Computed values

Crystal & Space group & Theory & Result \\
\hline
Fe5Pt & Cmmm & DFT-PBEsol & volume of the conventional unit cell 144.7 Å³; number of formula units Z 2 \\
MgGeO$_2$ & P4mm & PBE+D3(BJ) & conventional cell volume (Z = 1) 59.08 Å³ \\
Cd4MnTeSe4 & I-4 & r²SCAN+rVV10 & cell volume V (20 atoms) 575.2 Å³ \\
Sr$_4$SnS$_5$ (strontium tin sulfide) & I4/m & PET-OMat-S (machine-learned potential) & unit-cell volume (Z = 2) 548.5 Å³ \\